Simulation summary

Task: estimate the MS-PBEl result for BaSr2BPO3 [P63mc].
Answer: energy of mixing from Sr3BPO3 and Ba3BPO3 in the P63/mmc structure -3.690 meV/atom